Simulation summary

We ran r2SCAN+U on triclinic MnV(PO4)2F2 [P-1, #2] and found that its formation energy relative to the convex hull is 18 meV/atom and its mass density is 3.33 g/cc.

We ran r2SCAN+rVV10 on trigonal CaHgUBr6 [P-31c, #163] and found that its formation energy relative to the convex hull is 95 meV/atom, its cohesive energy per atom is 3.55 eV atom⁻¹, its mass density is 4.32 g/cc and its spin-orbit-corrected formation energy per atom is -1.539 eV atom⁻¹.

When monoclinic Y3ScS6 [P2_1/m, #11] is calculated with r2SCAN, the formation energy relative to the convex hull is 12 meV/atom, the cohesive energy per atom is 5.76 eV atom⁻¹ and the mass density is 3.77 g/cc.

We ran r2SCAN on monoclinic Cs2WO4 [C2/m, #12] and found that its formation energy relative to the convex hull is 0.0 meV/atom, its cohesive energy per atom is 5.33 eV atom⁻¹, its mass density is 5.21 g/cc and its spin-orbit-corrected formation energy per atom is -2.369 eV atom⁻¹.

When monoclinic La2ScCrS6 [P2_1/c, #14] is calculated with r2SCAN, the formation energy relative to the convex hull is 13 meV/atom, the cohesive energy per atom is 5.39 eV atom⁻¹ and the mass density is 4.35 g/cc.

When CaTbCuSe2S [Cmcm] is calculated with r2SCAN (remark: 4f levels left out), the formation energy relative to the convex hull is 4 meV/atom and the mass density is 5.65 g/cc.

When C7H6N6O6 [P-1] is calculated with r2SCAN+rVV10, the formation energy relative to the convex hull is 537 meV/atom, the cohesive energy per atom is 4.70 eV atom⁻¹ and the mass density is 1.88 g/cc.

We ran r2SCAN on monoclinic Na3AmV2O8 [P2_1/c, #14] and found that its formation energy relative to the convex hull is 9 meV/atom, its cohesive energy per atom is 5.31 eV atom⁻¹, its mass density is 4.59 g/cc and its spin-orbit-corrected formation energy per atom is -2.640 eV atom⁻¹.

We ran r2SCAN on TlCuSb2S4 [Cmcm] and found that its formation energy relative to the convex hull is 74 meV/atom, its cohesive energy per atom is 3.16 eV atom⁻¹, its mass density is 5.68 g/cc and its spin-orbit-corrected formation energy per atom is -0.272 eV atom⁻¹.

We ran r2SCAN on tetragonal Ba2MgSi2O7 and found that its formation energy relative to the convex hull is 0.0 meV/atom, its cohesive energy per atom is 6.14 eV atom⁻¹ and its mass density is 4.24 g/cc. Experimentally, Ba2MgSi2O7 (phase not stated) has a density of 4.26 g/cm³ (Eu-doped).

When triclinic C26H22N4O6 [P-1, #2] is calculated with r2SCAN+rVV10, the formation energy relative to the convex hull is 231 meV/atom, the cohesive energy per atom is 5.16 eV atom⁻¹ and the mass density is 1.54 g/cc.

We ran r2SCAN+rVV10 on monoclinic LiHgAsCl6 [C2, #5] and found that its formation energy relative to the convex hull is 57 meV/atom, its cohesive energy per atom is 2.58 eV atom⁻¹, its mass density is 3.73 g/cc and its spin-orbit-corrected formation energy per atom is -1.097 eV atom⁻¹.

When triclinic C28H46Mn [P-1, #2] is calculated with r2SCAN+rVV10, the formation energy relative to the convex hull is 77 meV/atom, the cohesive energy per atom is 4.48 eV atom⁻¹ and the mass density is 1.23 g/cc.

When monoclinic K2AuTlO [P2_1/m, #11] is calculated with r2SCAN+rVV10, the formation energy relative to the convex hull is 112 meV/atom, the cohesive energy per atom is 2.87 eV atom⁻¹, the mass density is 5.97 g/cc and the spin-orbit-corrected formation energy per atom is -0.674 eV atom⁻¹.

When hexagonal K6CdTe4 [P6_3mc, #186] is calculated with r2SCAN+rVV10, the formation energy relative to the convex hull is 0.0 meV/atom, the cohesive energy per atom is 2.69 eV atom⁻¹, the mass density is 3.29 g/cc and the spin-orbit-corrected formation energy per atom is -1.147 eV atom⁻¹.

When rhombohedral NaHF2 [R-3m, #166] is calculated with r2SCAN, the formation energy relative to the convex hull is 0.0 meV/atom, the cohesive energy per atom is 3.68 eV atom⁻¹ and the mass density is 2.21 g/cc. In experiments on it, the density is 2.14 g/cm³.

We ran r2SCAN+rVV10 on FeIn2Se4 [I-4] and found that its formation energy relative to the convex hull is 23 meV/atom, its cohesive energy per atom is 3.57 eV atom⁻¹ and its mass density is 5.29 g/cc.

When tetragonal LiAgIn2S4 [I-42m, #121] is calculated with r2SCAN, the formation energy relative to the convex hull is 6 meV/atom, the cohesive energy per atom is 3.48 eV atom⁻¹ and the mass density is 4.16 g/cc.

When triclinic C12H8Cu3N14O6 [P-1, #2] is calculated with r2SCAN+rVV10, the formation energy relative to the convex hull is 440 meV/atom, the cohesive energy per atom is 4.83 eV atom⁻¹ and the mass density is 2.21 g/cc.

When hexagonal Cs4Rb2BiSb [P-6m2, #187] is calculated with r2SCAN+rVV10, the formation energy relative to the convex hull is 16 meV/atom, the cohesive energy per atom is 1.80 eV atom⁻¹, the mass density is 4.07 g/cc and the spin-orbit-corrected formation energy per atom is -0.535 eV atom⁻¹.

When Na2ZnSn2S6 [Fdd2] is calculated with r2SCAN+rVV10, the formation energy relative to the convex hull is 45 meV/atom, the cohesive energy per atom is 3.52 eV atom⁻¹, the mass density is 3.26 g/cc and the spin-orbit-corrected formation energy per atom is -0.846 eV atom⁻¹. In experiments on it, the density is 3.239 g/cm³ (orthorhombic, calculated from X-ray cell).

When monoclinic Na2AgUCl8 [P2/m, #10] is calculated with r2SCAN+U, the formation energy relative to the convex hull is 47 meV/atom and the mass density is 3.28 g/cc.

When monoclinic U3O7S [Pm, #6] is calculated with r2SCAN+U, the formation energy relative to the convex hull is 155 meV/atom and the mass density is 7.95 g/cc.

When tetragonal Li2ReF6 [P4_2/mnm, #136] is calculated with r2SCAN, the formation energy relative to the convex hull is 0.0 meV/atom, the cohesive energy per atom is 4.53 eV atom⁻¹, the mass density is 5.25 g/cc and the spin-orbit-corrected formation energy per atom is -2.746 eV atom⁻¹.

When monoclinic Ca2CeHfP4 [P2/m, #10] is calculated with r2SCAN, the formation energy relative to the convex hull is 20 meV/atom, the cohesive energy per atom is 4.98 eV atom⁻¹, the mass density is 4.76 g/cc and the spin-orbit-corrected formation energy per atom is -1.473 eV atom⁻¹.

When monoclinic MgZnInCl5 [C2/c, #15] is calculated with r2SCAN+rVV10, the formation energy relative to the convex hull is 24 meV/atom, the cohesive energy per atom is 3.19 eV atom⁻¹ and the mass density is 3.14 g/cc.

We ran r2SCAN+rVV10 on orthorhombic LiTl2AgTe2 [Ibam, #72] and found that its formation energy relative to the convex hull is 21 meV/atom, its cohesive energy per atom is 2.90 eV atom⁻¹, its mass density is 7.57 g/cc and its spin-orbit-corrected formation energy per atom is -0.439 eV atom⁻¹.

We ran r2SCAN+U on AcFe2RhO6(O2) [P2/m] and found that its formation energy relative to the convex hull is 185 meV/atom, its mass density is 5.92 g/cc and its spin-orbit-corrected formation energy per atom is -1.621 eV atom⁻¹.

We ran r2SCAN+U on orthorhombic Na2SrWF8 [Pmmm, #47] and found that its formation energy relative to the convex hull is 50 meV/atom and its mass density is 4.89 g/cc.

When triclinic C10H13CuN3O7 [P-1, #2] is calculated with r2SCAN+rVV10, the formation energy relative to the convex hull is 161 meV/atom, the cohesive energy per atom is 4.82 eV atom⁻¹ and the mass density is 1.89 g/cc.

We ran r2SCAN+U on monoclinic Cu5Zn4Te3O18 [C2/c, #15] and found that its formation energy relative to the convex hull is 27 meV/atom, its mass density is 6.17 g/cc and its spin-orbit-corrected formation energy per atom is -1.200 eV atom⁻¹.

We ran r2SCAN+rVV10 on monoclinic NaOH [P2_1/m, #11] and found that its formation energy relative to the convex hull is 10 meV/atom, its cohesive energy per atom is 3.57 eV atom⁻¹ and its mass density is 2.28 g/cc. In the lab, NaOH (Cmcm) shows a cohesive energy of 999.75 kJ/mol (298 K) and a density of 2.03 g/cm³.